Calculated properties

LDA predicts that CsRbCaBr4 (cesium rubidium calcium bromide) (#107) has a unit cell volume of 508.6 Å³, a number of formula units Z of 2 and a volume per atom of 36.33 Å³.
PBEsol predicts that Mg3BN3 (magnesium boron nitride) (#123) has a unit cell volume of 74.72 Å³, a number of atoms in the cell of 7 and a volume per atom of 10.67 Å³.
r2SCAN+rVV10 predicts that K3LiPb2O6 (C2/m) has a unit cell volume (24 atoms) of 349.2 Å³ and a volume per atom of 14.55 Å³.
r2SCAN+rVV10 gives PbCd2Se3 (C2/c) a unit cell volume (Z = 4) of 591.3 Å³.
r²SCAN gives Mg(IO3)2 (magnesium iodate) (#205) a unit cell volume of 614.5 Å³ and a number of formula units Z of 4.
PET-MAD-S 1.6 (machine-learned potential) predicts that CsAgPo (#129) has a unit cell volume (6 atoms) of 228.0 Å³ and a volume per atom of 38.00 Å³.
r2SCAN+U gives Ag2Cu2O3 (silver copper oxide) (#141) a unit cell volume (Z = 4) of 371.3 Å³ and a volume per atom of 13.26 Å³.
PBE+U gives Eu3Ni2Si (europium nickel silicide) (#227) a unit cell volume of 2153 Å³ and a number of formula units Z of 16.
EAM (force field) predicts that intermetallic Ti2PtAl5 (#65) has a unit cell volume of 262.5 Å³ and a number of atoms in the cell of 16.
PBEsol+D3 predicts that Mg2HgS3 (Cc) has a unit cell volume of 549.1 Å³ and a number of atoms in the cell of 24.
r2SCAN-L gives Zr2TaN3 (zirconium tantalum nitride) (#71) a unit cell volume (12 atoms) of 139.1 Å³ and a volume per atom of 11.59 Å³.
r²SCAN gives Rb2NaNbO4 (rubidium sodium niobium oxide) (#121) a unit cell volume (Z = 2) of 334.0 Å³ and a volume per atom of 20.87 Å³.
PBEsol gives Ti2Ru2AsP (P-6) a unit cell volume of 253.9 Å³ and a number of formula units Z of 3.
PET-OMat-S+D3(BJ) (machine-learned potential) predicts that Ga2SeS (#8) has a unit cell volume of 551.6 Å³ and a number of formula units Z of 6.
LDA predicts that Ag3In2GaO6 (silver indium gallium oxide) (#12) has a unit cell volume of 319.3 Å³ and a number of formula units Z of 2.
PBEsol gives ordered In0.75Al0.25As (#6) a unit cell volume of 213.5 Å³ and a number of atoms in the cell of 8.
PBE gives intermetallic TaPt3 (#221) a unit cell volume (4 atoms) of 63.92 Å³.
PBE predicts that intermetallic Sc2Co3Ga9 (#63) has a unit cell volume (56 atoms) of 844.5 Å³.
PBEsol predicts that SbSO (#139) has a unit cell volume (12 atoms) of 205.5 Å³.
PBEsol gives Co3Be2Si (cobalt beryllium silicide) (#164) a unit cell volume of 54.24 Å³ and a number of atoms in the cell of 6.
PBE predicts that LaThH8 (lanthanum thorium hydride) (#123) has a unit cell volume of 88.50 Å³ and a number of atoms in the cell of 10.
r²SCAN predicts that lisitsynite (KSi2BO6) has a unit cell volume of 489.6 Å³ and a number of formula units Z of 4.
HSE06 predicts that NaLiPd3O4 (Imm2) has a unit cell volume of 215.4 Å³ and a number of atoms in the cell of 18.
r²SCAN predicts that intermetallic Lu5IrPb4 (#124) has a unit cell volume of 530.8 Å³, a number of formula units Z of 2 and a volume per atom of 26.54 Å³.
PBE+D3(BJ) gives 3R-gallium selenide a unit cell volume (hexagonal axes) of 292.2 Å³ and a number of formula units Z of 6.
PBEsol predicts that AlBAs2 (#115) has a unit cell volume (4 atoms) of 72.16 Å³.
rev-vdW-DF2 gives BaSnS3 (barium tin sulfide) (#12) a unit cell volume of 532.1 Å³, a number of formula units Z of 4 and a volume per atom of 26.60 Å³.
HSE06 gives FeBi2F8 (iron bismuth fluoride) (#12) a unit cell volume (22 atoms) of 328.6 Å³.
PBEsol gives Ba2SnO4 (barium orthostannate) (#55) a unit cell volume (Z = 2) of 231.9 Å³.
r²SCAN predicts that intermetallic Mg2HfZr2 (#139) has a unit cell volume (10 atoms) of 226.9 Å³.
r2SCAN+rVV10 predicts that Sr4Sb2Te (I-42d) has a unit cell volume of 983.4 Å³ and a number of atoms in the cell of 28.
r2SCAN+rVV10 predicts that Y2Sc2ZrP3 (P21/m) has a unit cell volume of 334.4 Å³, a number of atoms in the cell of 16 and a volume per atom of 20.90 Å³.